amorphous cobalt-hafnium (84 at.% Co and 16 at.% Hf); r²SCAN (remark: a learned potential made the glass); volumetric mass density: 10.430 g/cm^3; energy of formation ΔEf: -0.041 eV per atom
π-BErO3; HSE06 (remark: 4f levels left out); computed minimum direct energy gap: 7.48 eV
In3Os in No. 136; BEEF-vdW; average volume per atom: 23.7 Å³/atom
Ca2ClO4V in No. 57, at 600 kelvin; r²SCAN; a-axis lattice thermal conductivity of a single 100 nm grain: 1.1 W/m-K; b-axis κph within one 100 nm crystallite: 1.7 W/m-K; κL along c in a single 100 nm grain: 1.2 W/m-K